First-principles data

Within r2SCAN, Nb3As2Se5 (P4_2/mnm) is found to have a total magnetic moment per formula unit of 0.00 μB.

Within r2SCAN+rVV10, Pb3Te2Se (P-3m1) is found to have a magnetic moment of 0.00 μB per formula unit.

AlSi2C2N (P3m1) was studied in r2SCAN+rVV10, where its net magnetisation equals 0.00 μB per formula unit.

Within r2SCAN, iron diboride (Pmma) is found to have a total magnetic moment of 0.00 μB/formula unit.

Hf2BP (P63/mmc) was studied in r2SCAN, where its total spin moment per formula unit equals 0.00 μB.

Within r2SCAN+rVV10, Nb2SiTe4 (P2_1/c) is found to have a total spin moment per formula unit of 0.00 μB.

Within r2SCAN+U, CuNiF5 (P-1) is found to have a total magnetic moment of 0.00 μB per formula unit.

Within r2SCAN, WMo4Fe (P4/mmm) is found to have a total magnetic moment of 0.00 μB/formula unit.